First-principles data

r²SCAN with HSE06 band edges run on ordered ZnSn0.5Si0.5P2 (No. 82), point defect V(Sn) (remark: further charges may be stable) finished: (3-/4-) level relative to the valence band maximum = 1.93 eV, (3-/4-) level's depth below the conduction band minimum = 0.02 eV
HSE06 run on wurtzite-stannite CdCu2GeS4 (No. 31), point defect Cd(Cu) (remark: further charges may be stable) finished: (1+/0) level relative to the valence band maximum = 1.65 eV, (1+/0) level's depth below the conduction band minimum = 0.02 eV
r²SCAN+rVV10 with HSE06 band edges run on In3AgP2Te2 (No. 115), point defect P(Te) finished: (0/1-) level relative to the valence band maximum = 0.63 eV, (0/1-) level's depth below the conduction band minimum = 0.09 eV
DD-RSH-CAM run on 4H-SiC, point defect Ti(i) finished: (4+/3+) level relative to the valence band maximum = 0.32 eV, (4+/3+) level's depth below the conduction band minimum = 3.04 eV, (3+/2+) level relative to the valence band maximum = 0.87 eV, (3+/2+) level's depth below the conduction band minimum = 2.49 eV, (2+/1+) level relative to the valence band maximum = 2.08 eV, (2+/1+) level's depth below the conduction band minimum = 1.28 eV